Compound; Functional; Remark; KG electrical resistivity at 300 K [μΩ·cm]
amorphous Cu25Nb18.8Ni18.8Ti18.8Zr18.8; r²SCAN; a learned potential made the glass; 162